When Cs$_{2}$PbZn$_{2}$S$_{4}$ in C2/m is calculated with DFT (r2SCAN), the cell volume (18 atoms) is 502.1 Å³.

When ordered Sr$_{0.5}$Ca$_{0.5}$Al$_{2}$Po$_{4}$ in P422 is calculated with r2SCAN+rVV10, the cell volume (14 atoms) is 487.4 Å³ and the volume per atom is 34.81 Å³.

When LaGdAu in Pnma is calculated with DFT (r2SCAN), the cell volume is 345.8 Å³ and the number of atoms in the cell is 12.

When InAlO$_{3}$ in P6$_{3}$/mmc is calculated with DFT (LDA), the volume of the conventional unit cell (10 atoms) is 107.0 Å³ and the volume per atom is 10.70 Å³.

When CdZn5S6 in P3m1 is calculated with PET-OMat-S (machine-learned potential), the unit-cell volume (12 atoms) is 253.6 Å³ and the volume per atom is 21.13 Å³.

We ran r2SCAN+D3(BJ) on Hf$_{3}$SSe$_{3}$Te$_{2}$ in Cm and found that its unit cell volume is 481.4 Å³ and its number of atoms in the cell is 18.

When MgGa$_{2}$GeN$_{4}$ in Pmn2$_{1}$ is calculated with DFT (r2SCAN), the cell volume is 184.6 Å³, the number of formula units Z is 2 and the volume per atom is 11.54 Å³.

When Na2NbO2(AsO4) in C2/c is calculated with DFT (r2SCAN), the volume of the unit cell is 1088 Å³ and the number of formula units Z is 8.

When Zr$_{4}$Ti$_{4}$CuAg$_{3}$ in Cm is calculated with DFT-PBEsol, the conventional cell volume (24 atoms) is 434.4 Å³.

When Ba$_{8}$Mg in I4/mmm is calculated with DFT-PBEsol, the volume of the unit cell is 965.0 Å³, the number of atoms in the cell is 18 and the volume per atom is 53.61 Å³.

We ran SevenNet-l3i5 (machine-learned potential) on SrZrO$_{3}$ in P4/mbm and found that its cell volume (Z = 2) is 144.3 Å³.

We ran DFT (r2SCAN) on In$_{3}$PAs$_{2}$ in P4/mmm and found that its volume of the conventional unit cell is 136.5 Å³, its number of atoms in the cell is 6 and its volume per atom is 22.74 Å³.

We ran DFT (LDA) on HfZrMoTe$_{6}$ in P3m1 and found that its unit cell volume (9 atoms) is 232.9 Å³.

We ran DFT-PBE on YIn$_{2}$GaAs$_{4}$ in Pmm2 and found that its unit cell volume (8 atoms) is 185.8 Å³.

We ran PW91 on BaPbSO$_{5}$ in Cm and found that its volume of the unit cell (32 atoms) is 560.3 Å³.

We ran PET-OMat-S+D3(BJ) (machine-learned potential) on CdTe in R-3m and found that its conventional cell volume (hexagonal axes) is 377.0 Å³ and its number of formula units Z is 6.